{"formula": "HgPdAu6", "sg": "I4/mmm", "xc": "HSE06", "cell volume per atom [Å^3/atom]": 18}
{"formula": "Ti4VC2N3", "sg": "R-3m", "xc": "r²SCAN", "cell volume per atom [Å^3/atom]": 9}
{"formula": "Cr2CoPd9", "sg": "P4/mmm", "xc": "r²SCAN", "cell volume per atom [Å^3/atom]": 15}
{"formula": "NiPd3O4", "sg": "Fmmm", "xc": "PET-OMAD-S (machine-learned potential)", "cell volume per atom [Å^3/atom]": 12}
{"formula": "CdSiS3", "sg": "R-3", "xc": "PBEsol", "cell volume per atom [Å^3/atom]": 19}
{"formula": "MnMo4", "sg": "R-3m", "xc": "AM05", "remark": "not the ground state", "cell volume per atom [Å^3/atom]": 14}
{"formula": "Fe6NiPt", "sg": "Cmmm", "xc": "r²SCAN", "cell volume per atom [Å^3/atom]": 12}
{"formula": "Na2PdH4", "sg": "P4/mmm", "xc": "r²SCAN+rVV10", "cell volume per atom [Å^3/atom]": 13}
{"formula": "InSnSb2", "sg": "R-3m", "xc": "r²SCAN+rVV10", "cell volume per atom [Å^3/atom]": 28}
{"formula": "MgRhSi2", "sg": "Cmcm", "xc": "r²SCAN", "cell volume per atom [Å^3/atom]": 15}
{"formula": "Rb3Cd2NiCl9", "sg": "P-3m1", "xc": "r²SCAN+U+rVV10", "cell volume per atom [Å^3/atom]": 26}
{"formula": "TiMnRu2", "sg": "P4/mmm", "xc": "r²SCAN", "cell volume per atom [Å^3/atom]": 14}
{"formula": "ordered Sr1.5Ca1.5Ag2Zn", "sg": "C2/m", "xc": "HSE12", "cell volume per atom [Å^3/atom]": 29}
{"formula": "SiP2N4S", "sg": "Pnma", "xc": "r²SCAN+rVV10", "cell volume per atom [Å^3/atom]": 11}
{"formula": "Zr6Cr3Ir2Au", "sg": "Cmmm", "xc": "HSE06", "remark": "doubtful", "cell volume per atom [Å^3/atom]": 18}
{"formula": "Rb3PbF7", "sg": "Cm", "xc": "r²SCAN", "cell volume per atom [Å^3/atom]": 20}